According to HSE06 hybrid DFT, ScCl [R-3m] has a calculated band gap of 0.00 eV.
At the r2SCAN meta-GGA level, Zr₅ZnIn₃ [P6₃/mcm] shows a calculated band gap of 0.00 eV.
At the MGGAC level, Cd₂C₃ [C2/m] shows a calculated band gap of 0.46 eV.
At the DFT-LDA level, Pb3Si4Ge7 [R3m] (on the lattice of Sn3Si4Ge7) shows a calculated band gap of 0.00 eV.
At the r2SCAN meta-GGA level, YTaCo2 [P4/mmm] shows a calculated band gap of 0.00 eV.
At the r2SCAN meta-GGA level, TaMoCo [Ima2] shows a calculated band gap of 0.00 eV.
According to r2SCAN meta-GGA, Fe3Ni2Pd [Cmmm] has a calculated band gap of 0.00 eV.
According to r2SCAN meta-GGA, Sr₂MnAlS₅ [P1] has a calculated band gap of 0.66 eV.